Computed values

1. Co3 Mn3 O16 Sn2 [Cm, no. 8]: r2SCAN+U total magnetic moment per atom 0.00 Bohr magnetons per atom
2. Co1 Ru2 Ta1 [P4/mmm, no. 123]: r2SCAN meta-GGA abs. cross section per particle volume (small sphere in water, 400–700 nm) 8.4 μm²/μm³, abs. cross section per particle volume (small sphere in water, 700–1350 nm) 3.9 μm²/μm³
3. B2 LuMg [Pm-3m]: r2SCAN meta-GGA perceptual lightness L* 79, CIE 1976 a* coordinate 2, CIE b* 3, chroma C* 4
4. Cu3 Se1 Te2 [Imm2, no. 44]: r2SCAN meta-GGA ε<sub>2</sub> at 0.5 eV excluding the intraband (Drude) term 45, ε<sub>2</sub> at 0.75 eV excluding the intraband (Drude) term 27, ε<sub>2</sub> at 1 eV excluding the intraband (Drude) term 12, ε<sub>2</sub> at 1.25 eV excluding the intraband (Drude) term 5.3, ε<sub>2</sub> at 1.5 eV excluding the intraband (Drude) term 2.9, ε<sub>2</sub> at 2 eV excluding the intraband (Drude) term 1.2
5. Ru1 Sb1 Sc1 [P-62m, no. 189]: r2SCAN meta-GGA E<sub>f</sub> -0.74 eV atom⁻¹
6. RbInGa2Cl8 [P-3]: HSE06 hybrid DFT calculated minimum direct band gap 4.51 eV, calculated band-gap energy (incl. SOC) 4.50 eV
7. Ag1 Ga2 O6 P1 [C2/c, no. 15]: r2SCAN shifted to the HSE06 gap static index of refraction (electronic only) 1.73, optical permittivity ε<sub>opt</sub> 2.98, real refractive index (589 nm) 1.75, Δn (long-wavelength limit) 0.016, optical birefringence at 589 nm 0.016, Abbe number 53
8. Ca1 Ir1 Sn1 (1 0 0) surface [P4/nmm, no. 129], 11.0 Å film: DFT-LDA (remark: doubtful: it includes the strain energy of another functional's geometry) surface energy 1.24 J/m^2